Calculated properties

Formula	Symmetry	Functional	Result
AlInGa2N2As2	Pm	r2SCAN	unit cell volume 138.3 Å³; number of formula units Z 1
Bi2NiGeO6	R3	r2SCAN+U	unit-cell volume (hexagonal axes) 360.3 Å³; number of formula units Z 3; volume per atom 12.01 Å³
Ta3Al2	P4/mbm	EAM (force field)	volume of the unit cell (10 atoms) 175.1 Å³; volume per atom 17.51 Å³
Zr3Ga5	Pmmm	r2SCAN	unit cell volume 144.1 Å³; number of formula units Z 1; volume per atom 18.01 Å³
Ga4NP2As	I-42m	r2SCANh	unit cell volume (16 atoms) 288.1 Å³
MoSeTe	P-3m1	r2SCAN+rVV10	unit-cell volume (6 atoms) 138.4 Å³
HfNb2N3	P4/mmm	PBEsol	unit cell volume 129.3 Å³; number of formula units Z 2
Au5CoSn6	P-3m1	PBE	volume of the unit cell 268.6 Å³; number of formula units Z 1
Cu5(BO3)Se	C2/m	r2SCAN+rVV10	unit cell volume (Z = 4) 550.8 Å³
B2 MnV	-	SevenNet-l3i5 (machine-learned potential)	unit cell volume (Z = 1) 23.77 Å³
HgAlInSe4	I-4	LDA	conventional cell volume 363.8 Å³; number of atoms in the cell 14
perovskite potassium magnesium fluoride	-	LDA	volume of the conventional unit cell 59.70 Å³; number of atoms in the cell 5; volume per atom 11.94 Å³